Task: estimate the vdW-DF-cx result for As5Ga8Sb3 (No. 8).
Answer: volume of the unit cell 823.4 Å³ and number of formula units Z 2

Q: What does PBEsol give for Cu2In (No. 12)?
A: The volume of the unit cell (12 atoms) is 177.1 Å³.